Computed values

* In₂PSb in P3m1: MACE-MPA-0 (machine-learned potential) unit cell volume (4 atoms) 124.6 Å³, volume per atom 31.15 Å³
* HfNBr in P4/nmm: r2SCAN+D4 unit cell volume (Z = 2) 146.6 Å³, volume per atom 24.44 Å³